DFT results

Cu<sub>4</sub>PdSc<sub>5</sub> in P4/mmm, No. 123 was studied in r2SCAN meta-GGA, where its volume equals 17 Å³ per atom.
Within r2SCAN meta-GGA, B<sub>4</sub>VZr<sub>2</sub> in Immm, No. 71 is found to have a lowest optical phonon at the zone centre (negative if imaginary) of 177.4 cm⁻¹.
Within r2SCAN meta-GGA, Ag<sub>2</sub>La<sub>8</sub>Zn in C2/m, No. 12 is found to have a field gradient Vzz (Ag) of 8.83 ×10²¹ V/m², a field gradient's asymmetry (Ag) of 0.55, a field gradient Vzz (Zn) of -1.26 ×10²¹ V/m², a field gradient's asymmetry (Zn) of 0.48, a quadrupole coupling size (Zn) of 3.71 MHz and a highest NQR line (Zn) of 1.07 MHz.
tetragonal iron platinum (001) grown on cubic TiW(100) [bcc (100)] was studied in r2SCAN+rVV10, where its work of separation equals 4.63 J/m², its shortest distance across equals 2.43 Å and its contact potential equals 1.33 eV.